- germanium-antimony-selenium glass (29 at.% Ge, 38 at.% Sb and 33 at.% Se): r2SCAN with HSE06's shift (remark: a learned potential made the glass; this method failed a lab check: Tauc gap, between like materials) calculated Tauc bandgap E_g 0.525 eV
- amorphous Sb59Se27Te14: r2SCAN with HSE06's shift (remark: a learned potential made the glass; this method failed a lab check: Tauc gap, between like materials) calculated Tauc bandgap E_g 0.465 eV
- Al-Si-Ti-O glass (cation ratio Al:Si:Ti = 55:32:13): r2SCAN with HSE06's shift (remark: a learned potential made the glass) calculated Tauc bandgap E_g 4.522 eV, refractive index at 633 nm 1.676
- Hf-Al-Y-Zr-O glass (cation ratio Hf:Al:Y:Zr = 38:29:26:7): r2SCAN with HSE06's shift (remark: a learned potential made the glass) calculated Tauc bandgap E_g 5.639 eV, refractive index at 633 nm 1.951